DFT results

Calculations on orthorhombic Ca3S2Se (Immm) with DFT-r2SCAN yield a theoretical band gap of 2.63 eV.
With DFT-HSE06, we obtain for a (100) film of Ti2Al3 (about 8 Å thick ({110} on the underlying cubic axes), with Mg for the outermost Al) a density of states within about 0.2 eV of the Fermi level of 0.654 states/eV per atom.
With DFT-r2SCAN, we obtain for the Br(B) defect in α-molybdenum diboride (1 out of 16) a substitution energy of 6.07 eV.
Calculations on monoclinic Hf2Si4V3 (P2_1/c) with DFT-r2SCAN yield a field gradient Vzz (Hf) of -4.22 ×10²¹ V/m², a field gradient's asymmetry (Hf) of 0.60, a quadrupole coupling size (Hf) of 344 MHz and a highest NQR line (Hf) of 70.9 MHz.
Calculations on triclinic Co3Cs2F12Pb (P-1) with r2SCAN+U yield an effective density of valence states at 300 K of 4e+20 per cm³, a distance to the next valence band of its spin of 0.05 eV and a distance to the valence top of the other spin of 0.68 eV.
With DD-PBE0, we obtain for rhombohedral Br6GaIn2Na (R-3) a theoretical band gap of 2.85 eV.
Calculations on tetragonal Al4La2Pt3Sc (P-4m2) with DFT-r2SCAN yield a mean Bader charge (La) of 1.52 e, a mean Bader charge (Sc) of 1.37 e, a mean Bader charge (Pt) of -3.01 e and a mean Bader charge (Al) of 1.15 e.
With r2SCAN+SOC, we obtain for electron carriers in monoclinic Au2HfTe3 (C2/m) (remark: The undoped crystal's own electrons and holes change the coefficient by 10 μV/K or more up to 10¹⁹ per cm³ at 600 K and up to 10²⁰ at 900 K, and the second set's often at heavier doping and lower temperature too. Those values hang on the gap, and on giving electrons and holes the same relaxation time. r2SCAN usually makes a gap too narrow. HSE06 gives these bands a gap of 0.71 eV) a Seebeck coefficient at 300 K (doping 1e+18 per cm³) of -573 μV/K, a Seebeck coefficient at 300 K (doping 1e+19 per cm³) of -377 μV/K, a Seebeck coefficient at 300 K (doping 1e+20 per cm³) of -195 μV/K and a Seebeck coefficient at 300 K (doping 1e+21 per cm³) of -55 μV/K.
Calculations on B(Be)-V(Be) in alpha-beryllium oxide with PBE0 yield a transition level above valence band (+2/+1) of 0.76 eV, a transition level above valence band (+1/0) of 1.57 eV, a transition level above valence band (0/-1) of 2.25 eV and a transition level above valence band (-1/-3) of 8.73 eV.
With r2SCAN+rVV10 with HSE06 band edges, we obtain for the Al(Be) defect in tetragonal Be(H2PO2)2 (beryllium hypophosphite) (P4_12_12) (at the chemical potentials of the host's decomposition phases) a formation energy with Fermi level at valence band top (charge +1) of -2.20 eV, a formation energy with Fermi level at valence band top (charge 0) of 3.43 eV and a formation energy with Fermi level at valence band top (charge -1) of 9.21 eV.
Calculations on a-Si0.92B0.08OxNy (N/(N+O) = 0.91) with r2SCAN+rVV10 (remark: a learned potential made the glass) yield a density of 2.940 g/cm³, a Young's modulus of 231.495 GPa, a mean coordination of the cations of 3.942, a mean bond length of 1.719 Å and a formation energy of -1.167 eV/atom.
With DFT-r2SCAN, we obtain for orthorhombic Al3AsInP3 (Amm2) (under an applied pressure of 1 GPa) a lowest optical phonon at the zone centre (negative if imaginary) of 60.85 cm⁻¹, a mean lattice thermal conductivity at 300 K of 31.98 W/(m K) and a mean lattice thermal conductivity at 300 K with a single isotope of each element of 32.03 W/(m K).
Calculations on triclinic C12H15N5O5 (P-1) with r2SCAN+rVV10 yield a mean Bader basin volume (C) of 8.5 Å³, a mean Bader basin volume (H) of 5.4 Å³, a mean Bader basin volume (O) of 16.1 Å³ and a mean Bader basin volume (N) of 11.0 Å³.
With AM05, we obtain for trigonal CuPdSb2 (P-3m1) a volume of 19.6 Å³/atom.
Calculations on holes in the valence band of rhombohedral CsSbF6 (cesium hexafluoroantimonate) (R-3) with HSE06+SOC (remark: The holes are so heavy that they may hop rather than move in bands, which the calculation assumes) yield a highest power factor over relaxation time (300 K) of 8.9 ×10¹⁰ W/(m K² s), a highest power factor over relaxation time (600 K) of 7.8 ×10¹⁰ W/(m K² s) and a highest power factor over relaxation time (900 K) of 6.7 ×10¹⁰ W/(m K² s).
Calculations on cubic AlS8W4 (F-43m) with DFT-r2SCAN yield a reflectance (450 nm) of 38 %, a reflectance (550 nm) of 37 %, a reflectance (633 nm) of 34 % and a reflectance (650 nm) of 34 %.
Calculations on cubic NiPt (Pm-3m) with SevenNet-0 (machine-learned potential) yield a volume of 13.3 Å³/atom.
Calculations on triclinic InMo8O16Rb (P-1) with DFT-r2SCAN yield a bulk modulus of 83 GPa.
With r2SCAN+rVV10, we obtain for monoclinic BaCe2Cs3S6 (C2/m) a formation energy of -2.03 eV/atom.
Calculations on InGa4Bi (P6/mmm) with DFT-r2SCAN yield a mean Bader charge (In) of 0.32 e, a mean Bader charge (Ga) of -0.11 e and a mean Bader charge (Bi) of 0.10 e.
With DFT-HSE06, we obtain for Na2CrH2F8 (C2/m) an electronic permittivity of 2.12, a refractive index of 1.46, a birefringence of 0.018, a reflectance below the gap of 0.035 and an electronic polarisability of 9.14 Å³ per formula unit.
Calculations on tetragonal Au2BLaZn2 (P4/mmm) with DFT-PBEsol yield a formation energy of -0.23 eV/atom.
Calculations on cubic CoGeMnTi (F-43m) with DFT-r2SCAN yield an isochoric specific heat at 298 K of 0.379 J/(g K).
Calculations on the In(Cu) defect in cubic AsCu3S4 (P-43m) (1 out of 12) with DFT (LDA) (remark: doubtful: it includes the strain energy of another functional's geometry) yield a substitution energy of 0.03 eV.